First-principles data

[r2SCAN meta-GGA] IrNi₃La₂P₄ (P-4m2): volume = 15.9 Å³ per atom
[r²SCAN + SOC] PdLaSb (P6₃/mmc) (remark: The undoped crystal's own electrons and holes change the coefficient by 10 μV/K or more up to 10²⁰ per cm³ at 300 K, up to 10²⁰ at 600 K and up to 10²⁰ at 900 K, and the second set's often at heavier doping and lower temperature too. Those values, of which some even have their sign reversed, hang on the overlap, and on giving electrons and holes the same relaxation time): undoped Seebeck coefficient with scattering by density of states (300 K) = 72 μV/K, undoped Seebeck coefficient with scattering by density of states (600 K) = 46 μV/K, undoped Seebeck coefficient with scattering by density of states (900 K) = 38 μV/K
[HSE06 hybrid DFT] HfMg₂S₄ (P4₁22): calculated least direct gap = 2.68 eV, calculated band gap with spin-orbit coupling = 2.63 eV, calculated least direct gap with spin-orbit coupling = 2.63 eV
[r2SCAN meta-GGA] La2Ni3PdSi4 (P-4m2) (remark: metallic, and in good metals electrons carry most of the heat): bulk over shear modulus = 2.06, longitudinal sound speed = 5.63 km/s, transverse sound speed = 3.05 km/s, mean sound speed = 3.41 km/s, Debye temperature = 398 K, minimum lattice thermal conductivity = 1.0 W/(m K)
[HSE06 hybrid DFT] ThPdTe₂ (P3m1): calculated band gap = 1.28 eV
[r²SCAN+U] manganese aluminate spinel: electron density of states mass = 0.39 m_e, effective density of conduction states at 300 K = 6e+18 per cm³, distance to the next conduction band of its spin = 1.49 eV, hole mass = 4.1 m_e, hole density of states mass = 14 m_e, effective density of valence states at 300 K = 1.3e+21 per cm³
[HSE06 hybrid DFT] BaCs₂I₄ (010) (C2/m), 10.1 Å thick layer: calculated band gap = 4.51 eV
[MGGAC] SnFeNbLi (F-43m), under biaxial strain of +1% in the (001) plane, other dimensions fixed: calculated band gap = 0.86 eV
[r²SCAN+rVV10] K5USe5 (C2/m): sizes of spin moments (with spin-orbit coupling, U) = 1.25 μB
[r2SCAN meta-GGA] Al₄Au₃Y₂Si₂ (Cmmm): colour CIELAB (L*) = 75, colour CIELAB (a*) = 4, colour CIELAB (b*) = 5, colour CIELAB (C*) = 6
[r2SCAN meta-GGA] AgPdBa₂ (P2₁/m) (remark: metallic, and in good metals electrons carry most of the heat): bulk over shear modulus = 2.10, longitudinal sound speed = 2.70 km/s, transverse sound speed = 1.46 km/s, mean sound speed = 1.63 km/s, Debye temperature = 150 K, minimum lattice thermal conductivity = 0.30 W/(m K)
[HSE06 hybrid DFT] baddeleyite-type hafnium oxide, substitutional In impurity at the Hf site paired with a substitutional La impurity at the Hf site (remark: the host may rearrange around In_Hf–La_Hf(0)): transition level above valence band (0/-2) = 1.32 eV, transition level below conduction band (0/-2) = 4.37 eV